First-principles data

Crystal	Space group	Method	Remark	Result
ordered Si₀.₅Ge₂.₅N₄	Pm, #6	PBEsol	-	volume of the unit cell 168.7 Å³; number of atoms in the cell 14; volume per atom 12.05 Å³
Fe₃NiAs₄	Pm, #6	r2SCAN	-	volume of the unit cell 112.3 Å³; number of formula units Z 1
Sr₂SnTiO₆	P4/mmm, #123	CHGNet 0.3.0+D3(BJ) (machine-learned potential)	-	volume of the unit cell 128.6 Å³; number of formula units Z 1
Mo₂AlC	R-3m, #166	PET-OMat-S (machine-learned potential)	-	volume of the unit cell (hexagonal axes, Z = 3) 163.0 Å³
CaZnAs	C2/m, #12	PET-MAD-S 1.6 (machine-learned potential)	-	volume of the unit cell (Z = 4) 272.5 Å³; volume per atom 22.71 Å³
1T-RhTe2	P-3m1	revPBE	-	volume of the unit cell (3 atoms) 79.92 Å³
defect chalcopyrite zinc indium telluride	-	PBE	-	volume of the unit cell 492.8 Å³; number of atoms in the cell 14
Zn₃S₂Se	R3, #146	PBEsol	-	volume of the unit cell (hexagonal axes) 727.4 Å³; number of formula units Z 6; volume per atom 20.20 Å³
LiCuZr₄Sb₆	I-42m, #121	PET-OMAD-S (machine-learned potential)	-	volume of the unit cell 521.9 Å³; number of atoms in the cell 24; volume per atom 21.74 Å³
Cd₃Zn₃Se₂Te₄	P3m1, #156	Stillinger-Weber (force field)	-	volume of the unit cell (12 atoms) 346.7 Å³
Pb2HgSnSe4	R-3m	r2SCAN	-	volume of the unit cell (hexagonal axes, Z = 3) 656.9 Å³
MnIrAl₂	P4/mmm, #123	r2SCAN	-	volume of the unit cell (4 atoms) 54.32 Å³
Zn₃P₂O₈	P-1, #2	r2SCAN+D3(BJ)	-	volume of the unit cell 143.1 Å³; number of atoms in the cell 13; volume per atom 11.01 Å³
FeCo₄	I4/m, #87	HISS	doubtful: it relaxed to a cell whose proportions differ from the given one's by over 8%	volume of the unit cell (Z = 2) 122.8 Å³
LaSeO₃F	P-1, #2	PBEsol	-	volume of the unit cell 229.4 Å³; number of formula units Z 2; volume per atom 19.11 Å³
MgCuO2	Pmn21	PBEsol	-	volume of the unit cell 92.13 Å³; number of atoms in the cell 8
TlZr2AsTe2	P-3m1	r2SCAN+rVV10	-	volume of the unit cell 159.1 Å³; number of atoms in the cell 6
IrPdNi₂Si₄	Pm, #6	PBEsol	-	volume of the unit cell 105.6 Å³; number of formula units Z 1; volume per atom 13.20 Å³
Hf₅ZrSn₂Ge	Amm2, #38	PBEsol	-	volume of the unit cell (Z = 2) 374.7 Å³
2H-silver aluminum oxide	-	PET-OMAD-S (machine-learned potential)	-	volume of the unit cell 87.74 Å³; number of atoms in the cell 8
PdNiIn2	Fm-3m	MACE-MPA-0 (machine-learned potential)	-	volume of the unit cell (16 atoms) 268.9 Å³
CoNi₂Pt₇	P2/m, #10	r2SCAN	-	volume of the unit cell (10 atoms) 142.1 Å³; volume per atom 14.21 Å³
NiAg	P4/mmm, #123	EAM (force field)	-	volume of the unit cell 29.09 Å³; number of atoms in the cell 2; volume per atom 14.54 Å³
Fe2Co3Pt4	C2/m	EAM (force field)	-	volume of the unit cell (18 atoms) 226.9 Å³; volume per atom 12.61 Å³